Simulation summary

orthorhombic HfBa₂SbO₆ (Cmmm)
functional: DFT-r2SCAN
magnetic moment: 0.00 μB per formula unit

Mn3Co4Pt (P-4m2)
functional: DFT-PBEsol
remark: doubtful; another spin order may be lower
magnetic moment: 2.20 μB per formula unit

Sr2HgIn3 (P3m1)
functional: DFT-r2SCAN
magnetic moment: 0.00 μB per formula unit

cubic FeCo₃ (Pm-3m)
functional: DFT-PBE
magnetic moment: 7.51 μB per formula unit